Calculated properties

Na3Ag3W2O6F6 in R-3 by r²SCAN+rVV10 → conventional cell volume (hexagonal axes, Z = 3) 790.8 Å³, volume per atom 13.18 Å³
ZrTiB2 in P2_1/c by r2SCAN → conventional cell volume 194.8 Å³, number of formula units Z 4, volume per atom 12.18 Å³
Sr3AlWN5 in Cmcm by r2SCAN → conventional cell volume (40 atoms) 746.4 Å³
RuCo2Ni in P4/mmm by PBEsol (remark: not the ground state) → conventional cell volume 44.34 Å³, number of atoms in the cell 4
MoPt3 in P4/mmm by LDA → conventional cell volume (4 atoms) 58.64 Å³
Tl24MgHg7Br40 in I-4m2 by HSEsol → conventional cell volume 4559 Å³, number of formula units Z 2, volume per atom 31.66 Å³
In5NP2As2 in Cm by r2SCAN → conventional cell volume 486.3 Å³, number of atoms in the cell 20, volume per atom 24.31 Å³
CrOs in Pm-3m by r2SCAN → conventional cell volume 26.90 Å³, number of atoms in the cell 2